Computed values

DFT (PBEsol) run on B4 MgSe, -2.25% uniaxial strain along [1-100] finished: mean ε_trans = 0.824 %
r2SCAN meta-GGA run on GaSb in R-3m, -1% uniaxial strain along [0001] finished: mean ε_trans = 0.198 %